compound  symmetry  functional  result
Ti3Ag  P4/mmm  MACE-MPA-0 (machine-learned potential)  unit cell volume 69.14 Å³; number of atoms in the cell 4
rhombohedral Cs3Cu3P2 (cesium copper phosphide)  #166  r²SCAN  unit cell volume (hexagonal axes) 692.9 Å³; number of formula units Z 3
tetragonal Zr-In-Al compound Zr5In4Al  #83  r²SCAN  unit cell volume 214.3 Å³; number of formula units Z 1
MgMnScO4  P2/m  r2SCAN+U  unit cell volume (Z = 2) 158.1 Å³; volume per atom 11.29 Å³
monoclinic Ag-Zn-Al compound Ag3Zn4Al2  #12  r²SCAN  unit cell volume 279.5 Å³; number of formula units Z 2; volume per atom 15.53 Å³
orthorhombic Mo-Cu-Al compound MoCu4Al  #65  MS-PBEl  unit cell volume 152.2 Å³; number of formula units Z 2; volume per atom 12.68 Å³
NbW  Cmmm  PBE  unit cell volume 67.72 Å³; number of formula units Z 2
cubic Ba3SrO3 (barium strontium oxide)  #221  r²SCAN  unit cell volume 162.9 Å³; number of atoms in the cell 7
orthorhombic Ag2PdO2 (silver palladium oxide)  #71  AM05  unit cell volume (Z = 2) 134.2 Å³
tetragonal Ta-Nb-Mo compound TaNbMo  #107  PBEsol  unit cell volume 100.2 Å³; number of formula units Z 2
scheelite-type HfSiO4  #88  r²SCAN  unit cell volume (24 atoms) 233.0 Å³
Ni3In  Pm-3m  r²SCAN  unit cell volume 50.60 Å³; number of atoms in the cell 4